Simulation summary

r²SCAN+rVV10 predicts that KCrP2Se5S2 (C2) has an E above hull of 3 meV per atom, an atomisation energy per atom of 3.43 eV/atom and a mass density of 3.58 g cm⁻³.